First-principles data

Compound, Space group, Case, Theory, Longest Zn bond length in the first coordination shell [Å], Lattice strain perpendicular to the (010) planes [%]
Ag3Zn6Ga2BO12, "I222, orthorhombic", ε_biax = +0.75% in the (010) plane, r2SCAN, 2.013, -1.302